Calculated properties

orthorhombic perovskite neodymium gallate, +3% equibiaxial strain in (001), other strain components zero; DFT (PBEsol); net magnetization 0.6 μB/atom
Co-Ni-Pt compound Co2NiPt (No. 119); r2SCAN meta-GGA; net magnetization 1.3 μB/atom
MnAcOTe2 (No. 12); r2SCAN meta-GGA; net magnetization 0.8 μB/atom
TaB (Fm-3m); r2SCAN meta-GGA; net magnetization 0.0 μB/atom
barium americium tin oxide (Ba2AmSnO6) (No. 225); r2SCAN meta-GGA; net magnetization 0.5 μB/atom
MnB2 (P6/mmm), +2.4% uniaxial strain along [0001], other dimensions held; mTASK; net magnetization 0.0 μB/atom; vs measured: unstrained MnB2 (P6/mmm): saturation moment per atom 0.19 μB (per Mn atom, corrected for Mn3B4 impurity)
Cu12OTe8 (No. 216); r2SCAN meta-GGA; net magnetization 0.1 μB/atom
LaYSi2 (Amm2); r2SCAN meta-GGA; net magnetization 0.0 μB/atom